Calculations on TiMoCo$_{5}$Pt [Pmm2] with HSEsol yield a cell volume of 91.05 Å³ and a number of atoms in the cell of 8.
Calculations on ordered Sc$_{0.5}$In$_{0.5}$N [Pmmn] with r2SCAN meta-GGA yield a unit-cell volume (8 atoms) of 96.63 Å³ and a volume per atom of 12.08 Å³.
Calculations on ordered WS$_{1.5}$Se$_{0.5}$ [C2/m] with r²SCAN+D3(BJ)-ATM yield a unit-cell volume of 453.5 Å³ and a number of atoms in the cell of 24.
Calculations on Cd$_{4}$S$_{3}$ [R-3m] with HSE06 hybrid DFT yield a unit cell volume (hexagonal axes) of 451.5 Å³ and a number of atoms in the cell of 21.
With HSE06 hybrid DFT, we obtain for Pb7S5Se2 [P-1] a volume of the conventional unit cell (Z = 1) of 383.0 Å³.
Calculations on SnCuLa3Se7 [P6_3] with DFT (PBEsol) yield a unit cell volume (Z = 2) of 610.0 Å³.
Calculations on Cu$_{2}$ZnPbSe$_{4}$ [I-4] with HSE06 hybrid DFT yield a cell volume (16 atoms) of 385.7 Å³ and a volume per atom of 24.11 Å³.
Calculations on MoOCl$_{4}$ [I4] with r²SCAN+rVV10 yield a unit cell volume of 273.6 Å³ and a number of formula units Z of 2.
Calculations on TaVW2 [Imm2] with MACE-MPA-0 (machine-learned potential) yield a unit-cell volume (Z = 2) of 128.2 Å³.
Calculations on NiFe [Pmm2] with DFT (PBEsol) yield a volume of the unit cell of 65.48 Å³ and a number of atoms in the cell of 6.
With DFT (PBE), we obtain for Li$_{8}$PbO$_{6}$ [R-3] a cell volume (hexagonal axes) of 428.9 Å³ and a number of atoms in the cell of 45.
Calculations on Sc$_{4}$Rh$_{8}$Zn$_{2}$CdGa [I4/mmm] with PET-OMat-S (machine-learned potential) yield a unit cell volume (32 atoms) of 499.0 Å³.
With r2SCAN meta-GGA, we obtain for Hf$_{8}$MnPt$_{2}$ [C2/m] a conventional cell volume of 440.0 Å³ and a number of atoms in the cell of 22.
Calculations on HfTiNbZn [P4mm] with SevenNet-l3i5 (machine-learned potential) yield a conventional cell volume of 72.33 Å³, a number of formula units Z of 1 and a volume per atom of 18.08 Å³.
Calculations on LiAlO2 [Cmmm] with PBEsol+D3(BJ) yield a conventional cell volume of 166.3 Å³ and a number of formula units Z of 4.
With MACE-MPA-0 (machine-learned potential), we obtain for SmSbTe [P4/nmm] a cell volume of 177.2 Å³ and a number of formula units Z of 2.